First-principles data

| Crystal | Case | Theory | Remark | Formation energy for E<sub>F</sub> in the middle of the band gap [eV] |
|---|---|---|---|---|
| indium phosphide | silicon incorporated on the indium sublattice, in the growth that favours it most | r²SCAN+rVV10 with HSE06 band edges | further charges may be stable | 0.15 |